Calculated properties

Calculations on A15 V3Au (Pm-3n, no. 223) (-0.8% biaxial strain parallel to (110)) with HSE06 yield a lowest optical phonon frequency at Γ (imaginary shown as negative) of 100.9 cm⁻¹.
With r2SCAN+U, we obtain for orthorhombic Ba2Y2CuPtO8 (Pnma, no. 62) a maximum integrated spin magnetization within an atomic sphere of 0.67 μB and an energy of the lowest competing magnetic order relative to the lowest altermagnetic order of -0.7 meV per magnetic atom.
With r2SCAN+rVV10, we obtain for rhombohedral CrSeS (R3m, no. 160) a Cr 3d contribution to N(EF) in states per eV per Cr atom of 0.61, a Se 4p contribution to N(EF) in states per eV per Se atom of 0.54 and a S 3p contribution to N(EF) in states per eV per S atom of 0.37.
With optB86b-vdW, we obtain for trigonal BeZn5S4Se2 (P3m1, no. 156) a conduction-band effective mass of 0.17 m₀.
Calculations on monoclinic SrYb(CN2)Br2 (Cm, no. 8) with r2SCAN shifted to the HSE06 gap yield a n(589 nm) at 22° from c of 1.85, a real part of the refractive index for E ∥ b at 589 nm of 1.86 and an index of refraction at 15° to the a-axis for a wavelength of 589 nm of 2.09.
Calculations on the point defect F_S in orthorhombic Cd4SeS3 (Pmn21, no. 31) (site at 0 0.83 0.11, multiplicity 2, Wyckoff letter a) with r2SCAN+rVV10 with HSE06 band edges (remark: further charges may be stable) yield a charge-state transition level (-/+) referenced to the VBM of 1.91 eV and a charge-state transition level (-/+) under the CBM of 0.14 eV.
With r2SCAN+rVV10, we obtain for monoclinic TlPbGeCl5 (C2/c, no. 15) a formation energy relative to the convex hull of 93 meV atom⁻¹, an energy of cohesion of 3.15 eV per atom, a density of 4.42 g/cm³ and a ΔHf (incl. SOC) of -1.081 eV per atom.
With r2SCAN+rVV10 with HSE06 band edges, we obtain for Fm-3m PbSe(111) on R-3m Bi2Te2S(0001) a barrier height for holes going from PbSe to Bi2Te2S of 1.14 eV and a barrier height for electrons going from Bi2Te2S to PbSe of 1.22 eV.